DFT results

| compound | symmetry | theory | result |
|---|---|---|---|
| Ba2MgH6 | P-3m1 | DFT-r2SCAN | energy above hull 0.0 meV/atom; cohesive energy 2.77 eV/atom; density 3.99 g/cm³ |
| monoclinic PuAcNa2Se4 | P2/m, #10 | r2SCAN+rVV10 | energy above hull 11 meV/atom; cohesive energy 4.45 eV/atom; density 6.12 g/cm³; formation energy with spin-orbit coupling -1.858 eV/atom |
| triclinic C22H32N12O10Zn | P-1, #2 | r2SCAN+rVV10 | energy above hull 180 meV/atom; cohesive energy 4.68 eV/atom; density 1.74 g/cm³ |
| Na2PbGeBr6 | R3 | r2SCAN+rVV10 | energy above hull 35 meV/atom; cohesive energy 3.00 eV/atom; density 4.36 g/cm³; formation energy with spin-orbit coupling -1.141 eV/atom |